{"formula": "orthorhombic Ba3Mg9Zn2", "sg": "Immm", "xc": "r2SCAN meta-GGA", "ratio of absorption cross-section to particle volume for a small sphere suspended in water at wavelengths of 400 to 700 nm [μm²/μm³]": 23, "ratio of absorption cross-section to particle volume for a small sphere suspended in water at wavelengths of 700 to 1350 nm [μm²/μm³]": 5.1}